Calculated properties

AgBi2ClSe3 (space group #11), Bi on the Ag site / r2SCAN+rVV10 with HSE06 band edges (remark: further charges may be stable) / (2+/1+) defect level above the top of the valence band 1.10 eV / (2+/1+) defect level below the bottom of the conduction band 0.01 eV / (1+/0) defect level above the top of the valence band 1.10 eV / (1+/0) defect level below the bottom of the conduction band 0.00 eV
CuO6V2(0 1 1) surface (space group #2), O termination above V, from the bulk band edges / r2SCAN meta-GGA / E_vac − E_CBM 7.26 eV
LaRhBi2 (space group I4/mmm) / r2SCAN+rVV10 / volume per atom 26.5 Å³ per atom
AgAuC4N4 (space group #13) / r2SCAN meta-GGA / silver 4d occupation number per atom 9.8 / Ag 4d-band center vs. VBM (occupied states) -1.05 eV / gold 5d occupation number per atom 9.0 / Au 5d-band center vs. VBM (occupied states) -5.63 eV / carbon 2p occupation number per atom 2.6 / C 2p-band center vs. VBM (occupied states) -3.97 eV
Al0.65Si0.16Hf0.1Zr0.09O1.675 glass / r2SCAN+rVV10 (remark: a learned potential made the glass) / ρ 4.05 g/cm3
Br2FLa (space group #194) / HSE06+D3 / lowest zone-center optical phonon frequency (negative if imaginary) 12.78 1/cm
CuNiRhSc (space group #216) / r2SCAN meta-GGA / average electron speed at the Fermi level 3.602 10⁵ m/s / Drude ħω_p (rms average over x, y and z) 4.299 eV / mean ρ0 × λ over crystal directions 13.24 10⁻¹⁶ Ω m²
C18H12Lu2O14 (space group #2) / r2SCAN+rVV10 / bulk modulus B0 35 GPa
O10PbS3 (space group #60) / r2SCAN meta-GGA / bulk modulus B0 28 GPa
AcGaO6Ru (space group #163) / r2SCAN meta-GGA / unsigned on-site spin magnetic moment (Ru, w/ SOC) 0.98 Bohr magnetons
Li3O6SbZn2 (space group #12), vacant Zn site, in the growth that favours it most / r2SCAN with HSE06 band edges (remark: further charges may be stable) / formation energy (EF = Eg/2) 1.11 eV
Li3NaO4Pt (space group #1) / MACE-MPA-0 (machine-learned potential) / ΔHf -1.38 eV atom⁻¹